DFT results

With DFT (PBEsol), we obtain for MnNi4 in Immm a lowest optical phonon at the zone centre (negative if imaginary) of 124.3 cm⁻¹.
Calculations on TlNaCu2Se2 in P-3m1 with DFT (PBEsol) yield a lowest optical phonon at the zone centre (negative if imaginary) of 42.84 cm⁻¹.